First-principles data

crystal, symmetry, functional, result
Mg₃Ag₂P₂S, P4/mmm, DFT-PBEsol, unit cell volume (8 atoms) 141.1 Å³
CaY₂Pt₂Au, I4mm, DFT-PBEsol, unit cell volume 510.6 Å³; number of atoms in the cell 24; volume per atom 21.28 Å³
LiAuIn₃Pb, Cmcm, DFT (r2SCAN), volume of the unit cell 596.2 Å³; number of atoms in the cell 24
V₃Ta₂MoC₆, P4mm, hybrid DFT (HSE06), unit cell volume (Z = 1) 118.4 Å³
Ta₄RhFe₃, P4/mmm, DFT-PBEsol, conventional cell volume 115.3 Å³; number of atoms in the cell 8; volume per atom 14.42 Å³
Pd₆Sb₂P, P-62m, PET-MAD-S 1.6 (machine-learned potential), unit cell volume (9 atoms) 148.8 Å³; volume per atom 16.54 Å³
Zr3TiAg2Cu2, I4mm, DFT-PBEsol, unit cell volume (16 atoms) 278.4 Å³
HfZrAg2, P4mm, DFT (r2SCAN), volume of the conventional unit cell (4 atoms) 78.60 Å³
LiIrS2, P3m1, PET-OMat-S (machine-learned potential), unit cell volume (Z = 1) 69.62 Å³
LaAlTa₂O₈, P2, MACE-MPA-0 (machine-learned potential), volume of the unit cell (12 atoms) 149.4 Å³
Ba₁₅SrZr₄Ti₁₂O₄₈, R3m, hybrid DFT (HSE06), cell volume (hexagonal axes) 3202 Å³; number of formula units Z 3
1T-platinum disulfide, -, DFT (LDA), volume of the conventional unit cell (Z = 1) 49.75 Å³; volume per atom 16.58 Å³
Y3Sc2Ga3N8, Cm, DFT (r2SCAN), unit cell volume (Z = 2) 408.5 Å³
In₃GaSb₄, Pmm2, DFT-PBEsol, conventional cell volume 264.7 Å³; number of formula units Z 1
Co₄SiGe, Pmc2₁, DFT-PBEsol, volume of the unit cell (12 atoms) 128.0 Å³
NiAs-type cobalt arsenide, -, DFT (LDA), cell volume 51.79 Å³; number of formula units Z 2; volume per atom 12.95 Å³